Calculated properties

| formula | space group | system | method | remark | result | lab value |
|---|---|---|---|---|---|---|
| TmCu3S3 | R-3 | - | r2SCAN meta-GGA | 4f levels left out | energy above hull 0.0 meV/atom; density 6.33 g/cm³ | TmCu3S3 (trigonal, P-3): density = 6.3 g/cm³ (X-ray density) |
| BaRh₂In(101̄0) surface | R3̄m, No. 166 | 4.0 Å film | r2SCAN meta-GGA | - | work function 3.1 eV | - |
| Li2CaUF8 | I-4 | - | r2SCAN+U | - | mean Bader basin volume (Li) 3.1 Å³; mean Bader basin volume (Ca) 11.2 Å³; mean Bader basin volume (U) 15.6 Å³; mean Bader basin volume (F) 14.6 Å³ | - |
| hexagonal yttrium fluorosulfide | - | conduction electrons | HSE06 with spin–orbit coupling | - | highest power factor over relaxation time (300 K) 13 ×10¹⁰ W/(m K² s); highest power factor over relaxation time (600 K) 35 ×10¹⁰ W/(m K² s); highest power factor over relaxation time (900 K) 61 ×10¹⁰ W/(m K² s) | - |
| Sb4Te3Se3 | Cm | - | r2SCAN+rVV10 | may be too low, without LO-TO splitting | highest phonon frequency 192 cm-1 | - |
| SrSn2Se4 | Fdd2 | - | AM05 | it relaxed far from the starting structure | calculated band gap 1.1 eV | - |
| BaCrP₂O₇ | P1̄, No. 2 | - | r2SCAN+U | - | net moment 0.0 μB/atom | - |
| NbIrCoAl | F4̄3m, No. 216 | - | HSE06 hybrid DFT | - | lowest optical phonon at the zone centre (negative if imaginary) 176.9 cm⁻¹ | - |
| AuCrSnTe₅ | P2₁/m, No. 11 | - | r2SCAN+rVV10 | - | net moment 0.4 μB/atom | - |
| MoₓW₁₋ₓSe₂ (x = 0.5)/MoTe₂ heterobilayer | - | - | r2SCAN+rVV10 | - | binding energy 17.2 meV/Å²; spacing 3.72 Å; interface dipole 0.0441 eV | - |
| TiNbAl₄ | Amm2, No. 38 | - | PBEsol+DMFT | - | largest lasting moment of a d shell in the paramagnet 0.098 μB; largest instantaneous moment of a d shell 1.723 μB; mass enhancement of the quasiparticles 1.113 | - |
| Zr₂Ta₂C₃ | C2/m, No. 12 | H interstitial (Hᵢ) | r2SCAN meta-GGA | - | binding energy of one added H atom 0.43 eV; volume that one added H atom takes up 0.7 Å³; change of the cell's net moment with one H atom added 0.00 μB | - |
| Na₅Li₃Br₈ | R3̄m, No. 166 | - | r2SCAN meta-GGA | - | energy of formation -1.8 eV/atom | - |
| Ca0.1Sr0.9MoO4 | I41/a | random alloy | r2SCAN meta-GGA | - | energy of formation -2.8 eV/atom | - |
| CeNi₂Al₃ | P6/mmm, No. 191 | - | revTPSS | - | energy of formation -0.6 eV/atom | - |
| Y₃Co₆Al₂ | Im3̄m, No. 229 | - | r2SCAN meta-GGA | - | magnetisation 0.44 T; spin polarisation at Fermi level -41 % | - |
| CaPuIrO₆ | P3̄1c, No. 163 | - | r2SCAN meta-GGA | - | sizes of spin moments (with spin-orbit coupling, Pu) 2.33 μB; sizes of spin moments (with spin-orbit coupling, Ir) 0.54 μB; sizes of spin moments (with spin-orbit coupling, O) 0.15 μB | - |
| Tl₃BiF₆ | C2/m, No. 12 | - | r2SCAN meta-GGA | - | volume 21 Å³/atom | - |
| RbHg₂(101) surface | Imma, No. 74 | 2 Hg termination above Rb | r2SCAN meta-GGA | - | work function 3.1 eV | - |
| ScMn₄Si₂ | P4₂/mnm, No. 136 | - | r2SCAN meta-GGA | - | density 5.22 g/cm³ | - |
| SrTl(110) surface | Pm3̄m, No. 221 | 11.4 Å film | DFT (PBEsol) | - | work function 3.0 eV | - |
| ZnInAlS4 | I-4 | - | r2SCAN+D3(BJ)-ATM | doubtful | hole mass (harmonic mean over directions) 0.605 m_e | - |
| CaZr2TeO8 | Cmmm | - | r2SCAN meta-GGA | - | mean electron mass 0.80 m_e | - |
| Ga₂BiAs | P4̄m2, No. 115 | - | r2SCAN+rVV10 | - | quadrupole coupling size (Bi) 74.2 MHz; highest NQR line (Bi) 12.4 MHz; field gradient Vzz (As) -2.70 ×10²¹ V/m²; field gradient's asymmetry (As) 0.00; quadrupole coupling size (As) 20.3 MHz; highest NQR line (As) 10.2 MHz | - |
| TiVCAs | P6₃mc, No. 186 | - | r2SCAN meta-GGA | - | wavelength (dip in reflectance) 420 nm; reflectance (dip in reflectance) 41 % | - |
| silver copper sulfide (AgCuS) | Cmcm, No. 63 | - | r2SCAN shifted to the HSE06 gap | - | calculated onset above band gap 0.29 eV; onset of direct absorption at 10 per μm 2.31 eV; direct absorption at 589 nm 7.4 per μm; efficiency of an ideal solar cell 0.5 μm thick by direct absorption 25.2 % | - |
| BaMgIn₆ | P4/mmm, No. 123 | - | r2SCAN meta-GGA | - | field gradient Vzz (Ba) -2.00 ×10²¹ V/m²; field gradient's asymmetry (Ba) 0.00; quadrupole coupling size (Ba) 11.4 MHz; highest NQR line (Ba) 5.70 MHz | - |
| Ca2BN | Cmcm | neutral N vacancy | r2SCAN meta-GGA | - | change of the net moment by a vacancy 0.00 μB | - |
| Ba₃WN₄ | Pmn2₁, No. 31 | - | r2SCAN meta-GGA | - | energy above hull 84 meV/atom; cohesive energy 5.21 eV/atom; density 6.05 g/cm³; formation energy with spin-orbit coupling -1.050 eV/atom | - |
| P3̄m1 PtSe₂ (0001) deposited on P6₃/mmc MnAs (101̄1) | - | - | r2SCAN+rVV10 | - | work of separation 0.899 J/m²; shortest distance across 2.49 Å; contact potential 1.40 eV | - |
| MgYAg2Si2 | P-3m1 | - | DFT (PBEsol) | - | lowest optical phonon at the zone centre (negative if imaginary) 80.67 cm⁻¹ | - |
| LiSnAs | P63mc | - | PET-MAD-S 1.6 (machine-learned potential) | - | lowest optical phonon at the zone centre (negative if imaginary) 54.21 cm⁻¹ | - |